Computed values

1. Mn2As [P4/nmm]: r2SCAN lowest zone-center optical phonon frequency (negative if imaginary) 95.43 cm⁻¹
2. ScInAl$_2$N$_4$ [R$\bar{3}$m, no. 166]: PET-OMAD-S (machine-learned potential) lowest zone-center optical phonon frequency (negative if imaginary) 112.9 cm⁻¹